First-principles data

| crystal | space group | method | result |
|---|---|---|---|
| Ru4PdGa5 | P4/mmm | r²SCAN | imaginary part of the interband dielectric function at 3 eV 11; imaginary part of the interband dielectric function at 5 eV 5.9 |
| orthorhombic SrCoAl4 | No. 51 | r²SCAN | imaginary part of the interband dielectric function at 3 eV 17; imaginary part of the interband dielectric function at 5 eV 7.2 |
| ReSi | P213 | r²SCAN | imaginary part of the interband dielectric function at 3 eV 13; imaginary part of the interband dielectric function at 5 eV 11 |
| orthorhombic Pt3Cu2Au | No. 70 | r²SCAN | imaginary part of the interband dielectric function at 0.5 eV 103; imaginary part of the interband dielectric function at 0.75 eV 83; imaginary part of the interband dielectric function at 1 eV 66; imaginary part of the interband dielectric function at 1.25 eV 58; imaginary part of the interband dielectric function at 1.5 eV 37; imaginary part of the interband dielectric function at 2 eV 21 |